DFT results

With optPBE-vdW, we obtain for Pt$_{3}$CaB (space group P4mm, tetragonal) a lowest optical phonon at the zone centre (negative if imaginary) of 85.87 cm⁻¹.